{"formula": "PdLa2Ge3", "sg": "Imm2, #44", "xc": "r2SCAN", "absorption of a small sphere in water (400 to 700 nm) [μm²/μm³]": 14, "absorption of a small sphere in water (700 to 1350 nm) [μm²/μm³]": 6.1}
{"formula": "Ba2Zn4GaSn3", "sg": "P-4m2", "xc": "r2SCAN", "absorption of a small sphere in water (400 to 700 nm) [μm²/μm³]": 12, "absorption of a small sphere in water (700 to 1350 nm) [μm²/μm³]": 6.7}